First-principles data

According to r2SCAN+rVV10, orthorhombic KCu₂VS₄ [Ama2, no. 40] has a magnetic moment per formula unit of 0.00 μB.
According to r2SCAN+U, La2MnTcO6 [R-3] has a magnetic moment per formula unit of 2.0 μB.
At the r2SCAN level, hexagonal RbHg₃ [P6₃/mmc, no. 194] shows a magnetic moment per formula unit of 0.00 μB.
According to PBE, orthorhombic BaCu₂SnSe₄ [Ama2, no. 40] has a magnetic moment per formula unit of 0.00 μB.
At the r2SCAN+rVV10 level, hexagonal TaVB₄ [P6/mmm, no. 191] shows a magnetic moment per formula unit of 0.00 μB.
According to r2SCAN, tetragonal Mn₃Ni₁₄Be₈Si₃ [P4/nmm, no. 129] has a magnetic moment per formula unit of 0.00 μB.
According to r2SCAN, tetragonal ReOsAl₃Si [P4/mmm, no. 123] has a magnetic moment per formula unit of 0.00 μB.
At the r2SCAN level, Ge5Te2S8 [I-4] shows a magnetic moment per formula unit of 0.00 μB.
At the PBEsol level, rhombohedral CoPt₂Fe [R3̄m, no. 166] (remark: doubtful) shows a magnetic moment per formula unit of 5.20 μB.
At the PBE level, orthorhombic KAgO₂ [Cmcm, no. 63] shows a magnetic moment per formula unit of 0.00 μB.
According to BLYP, MgFeC2O6 [R-3] (remark: other calculations of this phase find no net moment) has a magnetic moment per formula unit of 4.0 μB.
According to HISS, rhombohedral CoCr₂SnO₆ [R3, no. 146] (remark: another spin order may be lower) has a magnetic moment per formula unit of 3.0 μB.